Computed values

According to HSE, BaTa$_6$O$_{16}$ (Amm2) has a calculated electronic band gap of 3.7 eV.
According to rev-vdW-DF2, NbSn2S2Se4 (C2/m) has a calculated electronic band gap of 0.0 eV.
At the r2SCAN+SOC level, ordered GaP$_{0.5}$Sb$_{0.5}$ (R3m) shows a calculated electronic band gap of 0.0 eV.
At the BLYP level, In6BAsP2Sb4 (Cm) shows a calculated electronic band gap of 0.0 eV.
At the HSE level, NaAgSe$_2$ (C2/m) shows a calculated electronic band gap of 0.0 eV.
According to r2SCAN+rVV10, the (001) NbNiAs surface (Pnma) (10.8 Å thick film) has a calculated electronic band gap of 0.0 eV.
At the HSE level, chalcopyrite-type zinc germanium phosphide shows a calculated electronic band gap of 1.9 eV. As measured, it has a band gap of 2.2 eV (chalcopyrite, 0 K, direct).
According to HSE, H$_4$ZnO$_2$F$_2$ (C2/m) has a calculated electronic band gap of 6.6 eV.
According to r²SCAN, Fe$_3$GaAl$_2$ (P4/mmm) has a calculated electronic band gap of 0.0 eV.
According to HSE, the (100) surface of TlAuI6 (C2/m) (21.6 Å film) has a calculated electronic band gap of 1.9 eV.
According to DSH, AgK$_2$Rb$_2$F$_5$ (C2/m) has a calculated electronic band gap of 8.6 eV.
At the M11 level, Cs$_2$CdO$_2$ (I4/mmm) shows a calculated electronic band gap of 7.8 eV.